First-principles data

r2SCAN, averaged at 300 K gives YCuS2 (No. 62) an average effective mass of holes of 1.35 m0.
r2SCAN+rVV10, averaged at 300 K predicts that cubic CdO2 (No. 205) has an average effective mass of holes of 1.21 m0.